First-principles data

crystal & symmetry & theory & wavenumber of the softest optical phonon [cm-1] \\
\hline
monoclinic BMn$_2$O$_4$ & P2$_1$/c & r2SCAN+U & 84 \\